When trigonal La2Mn2Co13Br2 (P321) is calculated with r²SCAN, the mass density is 6.74 g/cm3, the crystal binding energy relative to isolated atoms is 4.38 eV/atom and the electronic density of states at the Fermi level N(E_F) is 0.71 per eV per atom.

When a cubic Sc2OsIr(110) slab (Fm-3m) is calculated with r²SCAN, the γ_surf is 2.27 J/m².